Computed values

Within r2SCAN, dolomite CaMg(CO3)2 in R-3 is found to have a density of states effective mass for electrons of 2.6 mₑ, a N$_c$ at 300 K of 1.1e+20 per cm³, an energy separation between the two lowest conduction bands of 0.09 eV, a hole effective mass of 5.5 mₑ, a hole density-of-states effective mass of 26 mₑ and an effective density of states in the valence band at 300 K of 3.4e+21 per cm³.

SrHOCl in P6$_3$mc, No. 186 ((11-20) in-plane biaxial strain of +2.25%, no out-of-plane cell relaxation) was studied in PBEsol+D3, where its calculated minimum direct energy gap equals 4.723 eV.

Sr5CrN5 in C2/m was studied in r2SCAN, where its average electron effective mass equals 0.89 mₑ.

Within r²SCAN shifted to the HSE06 gap, Li$_2$NbF$_6$ in P-31m, No. 162 is found to have a static refractive index n(0) of 1.55, an electronic contribution to the dielectric constant of 2.39, a n at 589 nm of 1.57, an optical anisotropy Δn in the long-wavelength limit of 0.016, a birefringence Δn at 589 nm of 0.028 and a direct-transition absorption onset at α = 1 × 10⁴ cm⁻¹ of 2.37 eV.

Within r²SCAN with HSE06 band edges, aluminum substituting for germanium (AlGe) in Y$_3$CuGeS$_7$ in P6$_3$, No. 173 (remark: further charges may be stable) is found to have an acceptor level (0/−) above E$_v$ of 0.36 eV and an acceptor level (0/−) below E$_c$ of 2.50 eV.

Within HSE12, CoPd$_7$ in Fm-3m, No. 225 is found to have a volume per atom of 15 Å^3/atom.

Within r2SCAN, Ho$_3$CuSiS$_7$ in P6$_3$, No. 173 (remark: signs depend on the cell's orientation) is found to have a linear electrooptic coefficient r33 (electronic only) of -0.54 pm/V, a linear electrooptic coefficient r13 (electronic only) of -0.05 pm/V, a linear electrooptic coefficient r51 (electronic only) of -0.05 pm/V and a linear electrooptic coefficient r41 (electronic only) of 0.00 pm/V.

Within r2SCAN, a neutral scandium-on-nickel antisite (ScNi) (11-fold site) in YSc$_3$Ni$_4$ in R-3m, No. 166 (32-atom cell, chemical potentials of the pure elements) is found to have a formation energy E$_f$ of 2.0 eV.

Within r2SCAN, FeIr$_4$Ga$_3$ in P4/mmm, No. 123 is found to have a Fe magnetic moment of 3.39 μB and an Ir magnetic moment of 0.30 μB.

In$_2$Ga$_4$AsP$_3$Sb$_2$ in C2, No. 5 was studied in LMBJ, where its calculated minimum direct energy gap equals 0.749 eV.

Mn$_2$Pd$_3$Pt$_2$ in C2/m, No. 12 was studied in r2SCAN, where its unsigned on-site spin magnetic moment (Mn, w/ SOC) equals 4.09 μB.

Within r2SCAN, In3BNP3 in Cm is found to have an average nearest-neighbor distance for indium atoms of 2.333 angstrom.